DFT results

According to r2SCAN, Ca3C3Te (P-6m2) has a theoretical SOC-corrected minimum direct gap of 1.60 eV. At the r2SCAN level, LaPd4Zn (Cmmm) (remark: metallic, and in good metals electrons carry most of the heat) shows a B/G of 2.93, a speed of sound (longitudinal) of 4.43 km/s, a transverse acoustic velocity of 2.15 km/s, an average sound speed v_avg of 2.41 km/s, a T_D of 274 K and a glass limit of κ_lat of 0.70 W/m-K. According to r2SCAN, Pt5 Rh5 V2 (C2/m) has an incompressibility of 274 GPa. At the r2SCAN+rVV10 level, Te8 Ti4 V1 (R3̄m) shows a total DOS at the Fermi energy calculated with SOC of 0.54 per eV per atom.